{"compound": "Ba3SrS", "space_group": "Pm-3m, no. 221", "method": "r2SCAN+rVV10", "convex hull distance ΔE_hull [meV atom⁻¹]": 105, "atomization energy per atom [eV per atom]": 3.24, "density ρ [g/cm³]": 3.46}
{"compound": "Ba2InSbTe5", "space_group": "Pnma, no. 62", "method": "r2SCAN+rVV10", "per-atom electron population of the occupied Ba(5p) states": 6.0, "VBM-referenced center of mass of the occupied Ba 5p partial DOS [eV]": -13.11, "per-atom electron population of the occupied In(5s) states": 1.1, "VBM-referenced center of mass of the occupied In 5s partial DOS [eV]": -5.89, "per-atom electron population of the occupied In(5p) states": 1.8, "per-atom electron population of the occupied Sb(5s) states": 1.9}
{"compound": "ordered RbTa0.25Nb0.75N2", "space_group": "P-4, no. 81", "method": "SevenNet-l3i5 (machine-learned potential)", "min. optical phonon freq. at Γ (imag. as negative) [1/cm]": -35.09}
{"compound": "KGd2CuS4", "space_group": "Cmcm, no. 63", "method": "DFT (r2SCAN)", "maximum sphere-projected spin moment [μ_B]": 6.95, "E(best non-AM order) − E(best AM order) [meV per magnetic atom]": -3.3}
{"compound": "PdCuTe2Se2", "space_group": "P2/m, no. 10", "system": "superlattice with 1/1 periodicity", "method": "LDA (VWN)", "mean density of states in a window of roughly ±0.4 eV centred on E_F [states/eV per atom]": 0.539}
{"compound": "LiNpCl6", "space_group": "R-3, no. 148", "method": "r2SCAN+rVV10", "convex hull distance ΔE_hull [meV atom⁻¹]": 19, "atomization energy per atom [eV per atom]": 3.72, "density ρ [g/cm³]": 3.77, "spin-orbit-corrected formation energy per atom [eV per atom]": -1.905}
{"compound": "Te (tellurium)", "space_group": "Pm-3m, no. 221", "system": "under an applied pressure of 3 GPa", "method": "DFT (LDA)", "mean density of states in a window of roughly ±0.2 eV centred on E_F [states/eV per atom]": 0.521, "Fermi-surface average of v_F [10⁵ m/s]": 16.54, "orientationally averaged unscreened plasma frequency [eV]": 11.30, "orientationally averaged ρλ figure of merit [10⁻¹⁶ Ω m²]": 6.400}
{"compound": "RbLiInF5", "space_group": "C2/c", "method": "DFT (r2SCAN)", "computed electronic band gap [eV]": 6.0}
{"compound": "La2AgScTe5", "space_group": "Cmc21", "method": "r2SCAN+rVV10", "density of states effective mass for electrons [m_e]": 0.79, "300 K effective density of conduction-band states N_C [cm⁻³]": 1.7e+19, "CB1–CB2 separation [eV]": 0.31, "effective mass of a hole (m*_h) [m_e]": 0.38, "density-of-states mass m_d* for holes [m_e]": 0.46, "effective valence band density of states (300 K) [cm⁻³]": 7.8e+18}
{"compound": "WF3 (tungsten trifluoride)", "space_group": "C2/m, no. 12", "method": "optB88-vdW", "remark": "doubtful: it includes the strain energy of another functional's geometry", "ΔE_f [eV per atom]": -2.3}
{"compound": "ordered Sr0.75Ca0.25O", "space_group": "Cmmm, no. 65", "method": "hybrid DFT (HSE06)", "computed E_g^dir [eV]": 4.84, "computed energy gap including spin-orbit interaction [eV]": 4.78}
{"compound": "Ba2MnTiO6", "space_group": "Fm-3m, no. 225", "method": "r2SCAN+U", "mean Mn spin moment together with the spin it induces in its surroundings [μ_B]": 3}